Compound & Space group & Functional & Volume [Å³/atom] \\
\hline
La2VTe5 & P1, triclinic & r2SCAN+rVV10 & 30.0 \\
W2GaC & Cm & r2SCAN+SOC & 13.0 \\